Simulation summary

* AuCdRbSe2 (Cmme): r²SCAN+rVV10 unit cell volume 570.4 Å³, number of atoms in the cell 20, volume per atom 28.52 Å³